Simulation summary

* CaF2-type nickel disilicide: HSE06 unit-cell volume 156.0 Å³, number of formula units Z 4, volume per atom 13.00 Å³
* TbAsS (No. 64): r²SCAN cell volume V (24 atoms) 501.6 Å³, volume per atom 20.90 Å³
* HfPtS3Te (P3m1): LDA cell volume (6 atoms) 127.7 Å³, volume per atom 21.28 Å³
* MnI2·2H2O (Pmm2): r2SCAN+rVV10 unit cell volume 150.2 Å³, number of atoms in the cell 9
* Sc2Ge2Se3S2 (No. 164): LDA conventional cell volume 186.9 Å³, number of formula units Z 1
* LuNiGa (No. 62): r²SCAN cell volume (Z = 4) 201.4 Å³
* Ta2WV (No. 123): LAK cell volume 68.28 Å³, number of formula units Z 1
* half-Heusler TiRuSb (F-43m): r²SCAN unit cell volume (12 atoms) 229.9 Å³
* CsInSiO4 (No. 44): r²SCAN volume of the unit cell (Z = 4) 522.2 Å³
* Sc2PdCu2 (I4/mmm): HSE03 unit cell volume 164.2 Å³, number of atoms in the cell 10
* Ga2Se2Te (I41md): LDA unit-cell volume (20 atoms) 548.0 Å³
* InGaAl2P2Sb2 (Pm): PBEsol unit cell volume 204.6 Å³, number of formula units Z 1
* Pb2SeTe (No. 166): MACE-MPA-0 (machine-learned potential) volume of the unit cell (hexagonal axes) 393.2 Å³, number of atoms in the cell 12
* CrTiCN (No. 8): MACE-MPA-0 (machine-learned potential) cell volume V (8 atoms) 70.01 Å³, volume per atom 8.751 Å³
* Ba3CeS7 (No. 44): r2SCAN+rVV10 unit cell volume (Z = 2) 607.2 Å³
* 4H-tin disulfide: LDA volume of the conventional unit cell (Z = 2) 129.7 Å³
* ZrNbAs (I4/mmm): r2SCAN+SOC unit-cell volume (12 atoms) 221.4 Å³, volume per atom 18.45 Å³
* ZrCo2 (Fd-3m): PBEsol volume of the conventional unit cell (Z = 8) 315.6 Å³
* mercury telluride (No. 216): LDA cell volume (8 atoms) 271.5 Å³
* BaRh2Ge2 (No. 139): MACE-MPA-0 (machine-learned potential) unit cell volume (10 atoms) 219.5 Å³
* SnSi3 (No. 160): PET-OMAD-S (machine-learned potential) volume of the conventional unit cell (hexagonal axes, 12 atoms) 279.2 Å³
* YAl5B2N8 (P3m1): HSE06 unit cell volume (Z = 1) 160.9 Å³, volume per atom 10.06 Å³
* CaScLi2Ga2 (P-3m1): LDA cell volume V 116.2 Å³, number of atoms in the cell 6
* Ac2MnO5 (Pnma): r²SCAN conventional cell volume (32 atoms) 433.0 Å³
* diamond cubic silicon: rSCAN unit-cell volume 161.1 Å³, number of atoms in the cell 8, volume per atom 20.14 Å³
* RbHgScTe3 (No. 63): r²SCAN conventional cell volume 822.5 Å³, number of formula units Z 4
* RbEr(SeO3)Cl2 (No. 14): r²SCAN volume of the conventional unit cell (Z = 4) 758.1 Å³
* PtN2 (Pa-3): r2SCAN+rVV10 unit-cell volume 112.0 Å³, number of formula units Z 4
* Mo3GeSi5 (No. 44): PBEsol unit cell volume 243.5 Å³, number of formula units Z 2
* AlBrI2 (No. 2): r2SCAN+D3(BJ) cell volume V 314.6 Å³, number of formula units Z 2
* PbSn2ZnS4 (No. 99): PET-MAD-S 1.6 (machine-learned potential) cell volume (Z = 1) 189.9 Å³
* SrSc2HfO6 (No. 187): PBEsol cell volume V (Z = 1) 139.5 Å³